Computed values

Compound  Space group  Method  Remark  Result
monoclinic CoAuSe$_4$  No. 10  r2SCAN  -  elastic modulus c$_{46}$ -11.4 GPa
SiO$_2$-MgO glass (molar ratio 75:25)  -  r2SCAN+rVV10  a learned potential made the glass  density ρ 2.466 g/cm3; E-modulus 78.8 GPa; mean coordination of the cations 4.15; average bond length 1.734 angstrom; formation energy per atom -2.95 eV per atom